Computed values

Calculations on Ti$_4$Ta$_2$Si$_3$C$_3$ [C2/c, No. 15] with DFT (r2SCAN) yield an absorption of a small sphere in water (400 to 700 nm) of 14 μm²/μm³ and an absorption of a small sphere in water (700 to 1350 nm) of 6.0 μm²/μm³. Calculations on Cu$_5$Al [P$\bar{6}$2m, No. 189] with DFT (r2SCAN) yield an absorption of a small sphere in water (400 to 700 nm) of 24 μm²/μm³ and an absorption of a small sphere in water (700 to 1350 nm) of 2.4 μm²/μm³. Calculations on Er5Si4 [Pnma] with DFT (r2SCAN) yield an absorption of a small sphere in water (400 to 700 nm) of 15 μm²/μm³ and an absorption of a small sphere in water (700 to 1350 nm) of 5.8 μm²/μm³. Calculations on BaMnAgP [P4/nmm, No. 129] with DFT (r2SCAN) yield an absorption of a small sphere in water (400 to 700 nm) of 21 μm²/μm³ and an absorption of a small sphere in water (700 to 1350 nm) of 10 μm²/μm³. With DFT (r2SCAN), we obtain for Sr7Nb6O21 [R-3] an absorption of a small sphere in water (400 to 700 nm) of 0.38 μm²/μm³ and an absorption of a small sphere in water (700 to 1350 nm) of 19 μm²/μm³. With DFT (r2SCAN), we obtain for Y$_3$Mg$_3$Ir$_2$Zn [P$\bar{6}$2m, No. 189] an absorption of a small sphere in water (400 to 700 nm) of 16 μm²/μm³ and an absorption of a small sphere in water (700 to 1350 nm) of 5.2 μm²/μm³. With DFT (r2SCAN), we obtain for Ca$_3$GaAlSn$_2$ [Imm2, No. 44] an absorption of a small sphere in water (400 to 700 nm) of 11 μm²/μm³ and an absorption of a small sphere in water (700 to 1350 nm) of 4.5 μm²/μm³. With DFT (r2SCAN), we obtain for Ca4GaSn [C2/c] an absorption of a small sphere in water (400 to 700 nm) of 27 μm²/μm³ and an absorption of a small sphere in water (700 to 1350 nm) of 6.5 μm²/μm³. Calculations on BaPtZn [Pnma, No. 62] with DFT (r2SCAN) yield an absorption of a small sphere in water (400 to 700 nm) of 21 μm²/μm³ and an absorption of a small sphere in water (700 to 1350 nm) of 5.5 μm²/μm³. With DFT (r2SCAN), we obtain for Zr$_2$TaB$_6$ [P6/mmm, No. 191] an absorption of a small sphere in water (400 to 700 nm) of 17 μm²/μm³ and an absorption of a small sphere in water (700 to 1350 nm) of 6.4 μm²/μm³. With DFT (r2SCAN), we obtain for Tb$_2$InGe$_2$ [P4/mbm, No. 127] an absorption of a small sphere in water (400 to 700 nm) of 12 μm²/μm³ and an absorption of a small sphere in water (700 to 1350 nm) of 4.4 μm²/μm³. With DFT (r2SCAN), we obtain for VW$_3$B$_4$ [Pmm2, No. 25] an absorption of a small sphere in water (400 to 700 nm) of 15 μm²/μm³ and an absorption of a small sphere in water (700 to 1350 nm) of 4.4 μm²/μm³. With DFT (r2SCAN), we obtain for TiPd$_8$Cu$_2$ [C2/m, No. 12] an absorption of a small sphere in water (400 to 700 nm) of 12 μm²/μm³ and an absorption of a small sphere in water (700 to 1350 nm) of 2.7 μm²/μm³. Calculations on La$_2$Zn$_4$Ga$_3$Si [P$\bar{4}$m2, No. 115] with DFT (r2SCAN) yield an absorption of a small sphere in water (400 to 700 nm) of 12 μm²/μm³ and an absorption of a small sphere in water (700 to 1350 nm) of 5.2 μm²/μm³. With DFT (r2SCAN), we obtain for TaPd7 [I4/mmm] an absorption of a small sphere in water (400 to 700 nm) of 12 μm²/μm³ and an absorption of a small sphere in water (700 to 1350 nm) of 2.7 μm²/μm³. Calculations on HfAgAu$_2$ [Pmmn, No. 59] with DFT (r2SCAN) yield an absorption of a small sphere in water (400 to 700 nm) of 21 μm²/μm³ and an absorption of a small sphere in water (700 to 1350 nm) of 5.5 μm²/μm³. Calculations on V4InAl [P4/mmm] with DFT (r2SCAN) yield an absorption of a small sphere in water (400 to 700 nm) of 9.3 μm²/μm³ and an absorption of a small sphere in water (700 to 1350 nm) of 3.4 μm²/μm³. With DFT (r2SCAN), we obtain for ScPd15Zn4 [P4/mmm] an absorption of a small sphere in water (400 to 700 nm) of 16 μm²/μm³ and an absorption of a small sphere in water (700 to 1350 nm) of 5.6 μm²/μm³. Calculations on Zr3NbC4 [Cmmm] with DFT (r2SCAN) yield an absorption of a small sphere in water (400 to 700 nm) of 11 μm²/μm³ and an absorption of a small sphere in water (700 to 1350 nm) of 10 μm²/μm³. With DFT (r2SCAN), we obtain for Y3ScO [Pm-3m] an absorption of a small sphere in water (400 to 700 nm) of 24 μm²/μm³ and an absorption of a small sphere in water (700 to 1350 nm) of 7.4 μm²/μm³. With DFT (r2SCAN), we obtain for Sr$_3$Au$_2$In$_4$ [C2/m, No. 12] an absorption of a small sphere in water (400 to 700 nm) of 22 μm²/μm³ and an absorption of a small sphere in water (700 to 1350 nm) of 5.0 μm²/μm³. With DFT (r2SCAN), we obtain for Sc$_2$Ni$_2$Zn$_3$ [C2/m, No. 12] an absorption of a small sphere in water (400 to 700 nm) of 18 μm²/μm³ and an absorption of a small sphere in water (700 to 1350 nm) of 5.5 μm²/μm³. Calculations on In$_5$Ga$_2$Bi$_2$ [Cmce, No. 64] with r2SCAN+rVV10 yield an absorption of a small sphere in water (400 to 700 nm) of 6.7 μm²/μm³ and an absorption of a small sphere in water (700 to 1350 nm) of 1.7 μm²/μm³. Calculations on YGe2 [Cmcm] with DFT (r2SCAN) yield an absorption of a small sphere in water (400 to 700 nm) of 18 μm²/μm³ and an absorption of a small sphere in water (700 to 1350 nm) of 5.9 μm²/μm³.